| formula | symmetry | case | method | remark | result |
|---|---|---|---|---|---|
| MnFe2Ni2(0001) surface | R-3m, no. 166 | 8.0 Å thick layer | r2SCAN | - | E_vac − E_F 4.46 eV |
| CoCN2 | R-3m, no. 166 | - | HSE06 | - | ΔE_f 0.31 eV atom⁻¹ |
| rutile GeO2 | - | oxygen–germanium divacancy | HSE06 | the host may rearrange around v_Ge–v_O(+1); v_Ge–v_O can rearrange into a lower defect | (-1/+1) transition level above the valence band 1.28 eV; (-1/+1) transition level below the conduction band 2.46 eV |
| P-1 Ca2V2O7 (001)/I-42d CuInSe2 (110) interface | - | - | r2SCAN+rVV10 with HSE06 band edges | - | valence band offset of Ca2V2O7 with respect to CuInSe2 -3.30 eV; conduction band offset of Ca2V2O7 with respect to CuInSe2 0.465 eV |
| ZrGeO4 | I41/a, no. 88 | - | r2SCAN | doubtful | hole conductivity effective mass (directional harmonic mean) 1.512 m₀ |
| Cs2NaInClF5 | I4mm, no. 107 | - | HSE06+BSE | - | lowest direct exciton binding energy 1.470 eV; energy of the first bright exciton 4.518 eV; BSE refractive index at 589 nm 1.622 |
| C15H11F2NO | P-1, no. 2 | - | r2SCAN+rVV10 | - | electric field gradient V_zz at O -17.2 ×10²¹ V/m²; O-site field-gradient asymmetry parameter 0.09; abs(C_Q) for O 10.6 MHz; highest zero-field quadrupole resonance frequency of the O nuclei 3.18 MHz; electric field gradient V_zz at N -8.55 ×10²¹ V/m²; N-site field-gradient asymmetry parameter 0.27 |
| MoCoNi6 | Amm2, no. 38 | - | r2SCAN + spin-orbit coupling | - | Co orbital moment for magnetization along the b axis 0.062 Bohr magnetons; orbital contribution to the Co magnetic moment with spins oriented along the c axis 0.060 Bohr magnetons |
| Ba2Yb(BO3)2Cl | P21/m | - | r2SCAN | - | magnetic moment 0.08 μB/atom |
| CuZn2AlTe4 | I-42m, no. 121 | - | HSE06 | - | ΔE_f -0.57 eV atom⁻¹ |
| C8H8N8S2Zn | P-1 | - | r2SCAN+rVV10 | - | m_e* (DOS) 7.6 m₀; N_c at 300 K 5.2e+20 cm^-3; spacing of the two lowest CBs 0.02 eV; m_h* 19 m₀; hole DOS mass m_dh 11 m₀; valence band effective density of states N_v at 300 K 9.4e+20 cm^-3 |
| Hf2ZrPdCu2Al3 | Amm2, no. 38 | - | r2SCAN | - | mean net atomic charge of Hf from Bader analysis 1.50 e; mean net atomic charge of Zr from Bader analysis 1.49 e; mean net atomic charge of Pd from Bader analysis -3.20 e; mean net atomic charge of Cu from Bader analysis -2.30 e; mean net atomic charge of Al from Bader analysis 1.10 e |
| Pb(AsF6)F(101) surface | P-1, no. 2 | F termination above a half-occupied layer of F, a half-occupied layer of F, AsF, F and F, from the bulk band edges | HSE06 | - | surface IP 10.39 eV |
| DyFe4Al8 | I4/mmm, no. 139 | - | r2SCAN | - | dysprosium 5d density of states at the Fermi energy per eV per dysprosium atom 0.52; iron 3d density of states at the Fermi energy per eV per iron atom 0.89; aluminum 3p density of states at the Fermi energy per eV per aluminum atom 0.19 |
| Zn2TeSe | Cm | - | r2SCAN+rVV10 and r2SCAN | - | mean LO phonon frequency ω_LO 28 meV |
| MnHPO3 | P21/c, no. 14 | - | r2SCAN+U | - | rigidity modulus 27.1 GPa; Young's modulus E 70.8 GPa; Poisson's ratio ν 0.30; crystal density 3.15 g/cc; bulk modulus −V(∂P/∂V) 59.9 GPa; universal elastic anisotropy index 0.29 |
| Ag2PdS2 | Cmc21 | on the lattice of Na2PdS2 | HSEsol | - | calculated minimum direct band gap 1.464 eV |
| Al5N2P2Sb | R3m | on the lattice of Ga5N2P2Sb | mBEEF | doubtful | N(E) within ~0.2 eV of E_F 0.160 states/eV per atom |
| perovskite NaUO3(001) surface | - | 2 O termination above O | r2SCAN+U | - | local moment on the uranium atoms nearest the surface 0.81 Bohr magnetons |
| BaPd2As2 | P21/m | - | r2SCAN | - | optical absorption per unit volume of a small spherical particle in water between 400 and 700 nm 29 μm²/μm³; optical absorption per unit volume of a small spherical particle in water between 700 and 1350 nm 6.8 μm²/μm³ |
| Rb2MnI5 | I4mm, no. 107 | - | r2SCAN + spin-orbit coupling | - | orbital contribution to the Mn magnetic moment with spins oriented along the c axis 0.049 Bohr magnetons |
| a-Al0.68Mg0.32O1.025N0.21 | - | - | r2SCAN+rVV10 | a learned potential made the glass; this method failed its lab check; its conductivities tend to be low | thermal conductivity (Allen-Feldman, 100 K) 0.590 W m-1 K-1; thermal conductivity (Allen-Feldman, 150 K) 0.925 W m-1 K-1; thermal conductivity (Allen-Feldman, 200 K) 1.17 W m-1 K-1; thermal conductivity (Allen-Feldman, 250 K) 1.34 W m-1 K-1; thermal conductivity (Allen-Feldman, 400 K) 1.63 W m-1 K-1; thermal conductivity (Allen-Feldman, 500 K) 1.72 W m-1 K-1 |
| As5Te7I | P1 | neutral As vacancy (site 4 of 5), 26-atom cell | TASK | - | calculated widest band gap in the vicinity of the Fermi level 0.540 eV; calculated energy gap between occupied and unoccupied states 0.000 eV |
| Mo2O4(P2O7) | Pnma, no. 62 | interstitial copper, growth conditions giving the lowest defect formation energy | r2SCAN with HSE06 band edges | further charges may be stable | formation energy (E_F = E_g/2) 0.32 eV |